Computed values

According to MACE-MPA-0 (machine-learned potential), Pr (Fm$\bar{3}$m, No. 225) has a unit cell volume (4 atoms) of 145.4 Å³. According to SevenNet-0+D3(BJ) (machine-learned potential), Al2 Ga1 Se3 (C2/m, No. 12) has a conventional cell volume of 581.7 Å³ and a number of atoms in the cell of 24. According to SCAN, LaY2Cu (P4/mmm) has a unit cell volume of 111.8 Å³ and a number of formula units Z of 1. At the r2SCAN+rVV10 level, Ge1 I2 Sb1 (P$\bar{3}$m1, No. 164) shows a unit-cell volume (16 atoms) of 566.6 Å³ and a volume per atom of 35.41 Å³. According to HSE06+D3, As2 Li4 Mg1 (R$\bar{3}$m, No. 166) has a volume of the unit cell (hexagonal axes) of 311.6 Å³ and a number of atoms in the cell of 21. At the BEEF-vdW level, Al2 Ru3 Ti1 (P$\bar{3}$m1, No. 164) shows a volume of the conventional unit cell (6 atoms) of 83.86 Å³. According to optB88-vdW, Al5P2As3 (R3m) has a conventional cell volume (hexagonal axes) of 682.1 Å³ and a number of formula units Z of 3. According to rev-vdW-DF2, C (Fd-3m) has a volume of the unit cell (8 atoms) of 45.74 Å³. According to r2SCAN+rVV10, Ag2ZnSe2 (P21) has a cell volume of 421.6 Å³ and a number of formula units Z of 4. According to r2SCAN+rVV10, At8 Cd3 Sn1 (Pm, No. 6) has a cell volume (Z = 1) of 475.9 Å³. At the DFT (PBEsol) level, Ge2 Pb1 Si2 Sn3 (C2, No. 5) shows a cell volume V of 449.6 Å³ and a number of formula units Z of 2. According to r2SCAN meta-GGA, K4 Pt2 S1 Se3 (C2, No. 5) has a volume of the unit cell (20 atoms) of 527.1 Å³ and a volume per atom of 26.35 Å³.